tetragonal YAuCu (I4mm, No. 107)
functional: LDA
electronic DOS in a window of about ±0.2 eV centered on the Fermi energy: 0.371 states/eV per atom
⟨v_F⟩: 6.216 10⁵ m/s

D022 TaPd3 (I4/mmm)
functional: LDA
electronic DOS in a window of about ±0.2 eV centered on the Fermi energy: 0.353 states/eV per atom
⟨v_F⟩: 5.345 10⁵ m/s

(001) tetragonal RhPt2 surface (I4_1/amd, No. 141), d_slab = 5.8 Å
functional: HISS
electronic DOS in a window of about ±0.2 eV centered on the Fermi energy: 0.993 states/eV per atom

orthorhombic VGe2 (Fddd, No. 70)
functional: r2SCAN
electronic DOS in a window of about ±0.2 eV centered on the Fermi energy: 0.629 states/eV per atom
isotropic shear modulus μ (Hill approximation): 89.83 GPa
Young's modulus (Voigt–Reuss–Hill average): 222.3 GPa
Poisson's ratio ν_H in the Hill approximation: 0.237
aggregate compressional wave velocity V_P: 5.904 km s⁻¹
isotropic aggregate V_S: 3.465 km s⁻¹